## Fd-3m PrMg2(110) on F-43m CdS(110)
r2SCAN+rVV10 with HSE06 band edges results
remark: this method failed a lab check: a barrier's change between two metals on one substrate; 4f levels left out
electron barrier: -0.156 eV
hole barrier: 2.27 eV